DFT results

- ScMoV4 [F-43m]: OFR2 unit cell volume 357.9 Å³, number of atoms in the cell 24